First-principles data

formula, symmetry, system, functional, remark, result
Zr2VFe3, R-3m, at 16 GPa, MACE-MPA-0 (machine-learned potential), -, lowest optical phonon at the zone centre (negative if imaginary) 126.9 cm⁻¹
AgKNa2O2, "Pnnm, #58", -, HSE06, -, theoretical least direct gap 3.25 eV; theoretical band gap with spin-orbit coupling 3.15 eV
B6Sc2V, "P6/mmm, #191", -, r2SCAN, -, volume 9.2 Å³/atom
CdMgSeTe, "R3m, #160", "Cd_Mg, in the growth limit that most favours this defect", r2SCAN+rVV10 with HSE06 band edges, "Its formation energy is below zero at every Fermi level, so either the crystal takes up this defect in bulk, or a competing phase that would limit it isn't listed", formation energy with Fermi level at valence band top (charge 0) -0.20 eV
MnRb3Sc2Se6, "C2/m, #12", -, r2SCAN+rVV10, -, energy above hull 53 meV/atom; cohesive energy 4.11 eV/atom; density 4.55 g/cm³
Gd3Ni, Pnma, -, r2SCAN, -, mean Bader basin volume (Gd) 27.1 Å³; mean Bader basin volume (Ni) 27.9 Å³
BiF7Si, "P21, #4", -, r2SCAN, -, mean phonon frequency (Bi) 108 cm-1; mean phonon frequency (Si) 559 cm-1; mean phonon frequency (F) 329 cm-1
ZrTiIr2, Cmcm, -, r2SCAN, -, resistivity times mean free path along worst axis 93.0 ×10⁻¹⁶ Ω m²
KBe2F5, C2, +1% uniaxial strain along [001], HSE06, -, volume 13.9 Å³/atom
alpha-N2SZr2, -, n-type conduction, r2SCAN with spin–orbit coupling, "The undoped crystal's own electrons and holes change the coefficient by 10 μV/K or more up to 10¹⁸ per cm³ at 900 K, and the second set's often at heavier doping and lower temperature too. Those values hang on the gap, and on giving electrons and holes the same relaxation time. r2SCAN usually makes a gap too narrow. HSE06 gives these bands a gap of 1.42 eV", highest power factor over relaxation time (300 K) 6.1 ×10¹⁰ W/(m K² s); highest power factor over relaxation time (600 K) 17 ×10¹⁰ W/(m K² s); highest power factor over relaxation time (900 K) 31 ×10¹⁰ W/(m K² s)
RbNaAu2Se2, Amm2, -, r2SCAN+rVV10, -, energy above hull 50 meV/atom; cohesive energy 3.21 eV/atom; density 6.38 g/cm³; formation energy with spin-orbit coupling -0.694 eV/atom
Hf2Mn9Sc, "C2/m, #12", "neutral Mn_Hf, supercell of 36 atoms", PBEsol, doubtful: it relaxed to a cell whose proportions differ from the given one's by over 8%, density of states within about 0.4 eV of the Fermi level 1.325 states/eV per atom; spin polarisation near the Fermi level -0.70 %; net spin moment of the cell 3.068 μB; largest spin moment on one atom 2.782 μB
AgF6LiRh, "P-31c, #163", -, r2SCAN, -, field gradient's asymmetry (F) 0.45
As2Ba2O7, "Imma, #74", -, HSE06, -, lowest optical phonon at the zone centre (negative if imaginary) -157.6 cm⁻¹
Bi2TiZr3, "Immm, #71", "(101) slab, half a layer of Ti termination above Zr", r2SCAN, -, tensile surface stress averaged over directions 0.5 N/m
Ag2AlBa, "R-3m, #166", "(11-20) slab, 11.4 Å thick", HISS+SOC, -, density of states within about 0.2 eV of the Fermi level 0.625 states/eV per atom
FeIr4Zn, -, "thin film exposing the (110) face, ~8 Å thick, outermost Fe replaced by Mn", LDA, -, work function 5.16 eV
junction between In0.375Al0.1875Ga0.4375As and In0.5Al0.4375Ga0.0625As grown on In0.375Al0.625As(001), -, -, HSE06 with spin–orbit coupling, -, electron barrier from the first layer into the second 0.159 eV; hole barrier from the first layer into the second 0.132 eV; theoretical first layer's gap 1.05 eV; theoretical second layer's gap 1.34 eV
MgPdPtTi, "F-43m, #216", -, r2SCAN, -, absorption of a small sphere in water (400 to 700 nm) 19 μm²/μm³; absorption of a small sphere in water (700 to 1350 nm) 6.8 μm²/μm³
AgAuPb4, "P4/mmm, #123", -, PBEsol, -, lowest optical phonon at the zone centre (negative if imaginary) 35.25 cm⁻¹
AgF2Na, "R-3m, #166", -, r2SCAN, -, lattice constant a 3.241 Å; lattice constant c 19.73 Å
InS, "P63/mmc, #194", -, r2SCAN+rVV10, -, shear modulus 17 GPa; Young's modulus 44 GPa
Co6TaW, "Pmm2, #25", -, MS-PBEl, doubtful: it includes the strain energy of another functional's geometry, formation energy -0.11 eV/atom
ν-BDyO3, -, temperature: 600 K, r2SCAN, -, frequency below which heat is carried (50%) 62 cm-1; frequency below which heat is carried (90%) 244 cm-1